First-principles data

compound & symmetry & method & hull distance [meV/atom] & cohesive energy per atom [eV atom⁻¹] & density of states at the Fermi level [per eV per atom] & unrenormalised electronic heat capacity coefficient [mJ/(mol K²)] & calculated density [g/cm3] \\
\hline
VFeZn intermetallic & I4mm & r²SCAN & 83 & 3.64 & 0.69 & 4.86 & 7.24 \\